Simulation summary

With PBE0, we obtain for the silicon-vacancy pair (Si(Zn)–V(O)) in B4 zinc(II) oxide (remark: Si_Zn–v_O(+4) may not be converged) a (2+/4+) level relative to the valence band maximum of 1.77 eV.
With PET-OMAD-S (machine-learned potential), we obtain for sodium bismuth sulfide (NaBiS2) [R3m] a bulk modulus B of 40 GPa.
Calculations on MgHgCd2S4 [I-42m] with r2SCAN+rVV10 and r2SCAN yield a ν of the strongest IR band of 247 1/cm, an IR intensity of the most intense mode of 886 km/mol, a ΣI_IR of 2540 km/mol and a highest polar longitudinal optical phonon frequency of 375 1/cm.
With DFT (r2SCAN), we obtain for Fe2MnSnN [P4/mmm] (remark: doubtful) a bulk modulus B of 117 GPa.